First-principles data

When FeZn8 (I4/mmm, tetragonal) is calculated with DFT (r2SCAN), the G is 42.3 GPa, the Young's modulus is 112 GPa, the ν is 0.32, the ρ_calc is 7.83 g/cm3, the bulk modulus −V(∂P/∂V) is 103 GPa and the universal anisotropy index A^U is 0.45.
When Ba4Hf3O10 (I4/mmm, tetragonal) is calculated with DFT (r2SCAN), the G is 82 GPa and the Young's modulus is 206 GPa.
When LaNi2Ga3 (Cmcm, orthorhombic) is calculated with DFT (r2SCAN), the G is 54.8 GPa, the Young's modulus is 141 GPa, the ν is 0.29, the ρ_calc is 7.74 g/cm3, the bulk modulus −V(∂P/∂V) is 109 GPa and the universal anisotropy index A^U is 0.09.
We ran r²SCAN+U on MnRh2O4 (Fd-3m) and found that its G is 51 GPa and its Young's modulus is 139 GPa.